Calculated properties

1. HfTi2N3 (space group C2/m), +0.5% biaxial strain in the (010) plane: PET-OMat-S (machine-learned potential) energy relative to the unstrained structure 0.850 meV per atom, mean biaxial stress (tension positive) 2.595 GPa
2. Rh2ZnAl (space group Fm-3m), +2% uniaxial strain along [001]: MACE-MPA-0 (machine-learned potential) energy relative to the unstrained structure 3.276 meV per atom, applied uniaxial stress (σ > 0 for tension) 3.703 GPa
3. tetragonal InO (space group I4/mmm, tetragonal), +1% (001) biaxial strain: PET-OMAD-S+D3(BJ) (machine-learned potential) energy relative to the unstrained structure 1.814 meV per atom, mean biaxial stress (tension positive) 1.595 GPa